Calculated properties

At the r2SCAN+rVV10 level, Rb3AcPu2S6 (No. 12) shows a field gradient Vzz (Ac) of 20.5 ×10²¹ V/m² and a field gradient's asymmetry (Ac) of 0.01.
At the r2SCAN+rVV10 level, Ba3Cu2Zn2Sb4 (P-3m1) shows a field gradient Vzz (Cu) of 8.96 ×10²¹ V/m², a field gradient's asymmetry (Cu) of 0.00, a quadrupole coupling size (Cu) of 47.7 MHz, a highest NQR line (Cu) of 23.8 MHz, a field gradient Vzz (Zn) of 1.03 ×10²¹ V/m² and a field gradient's asymmetry (Zn) of 0.00.